1. RbCeCl4 (space group Pnma): r2SCAN+U average Bader volume of Rb 27.3 Å^3, average Bader volume of Ce 19.4 Å^3, average Bader volume of Cl 29.6 Å^3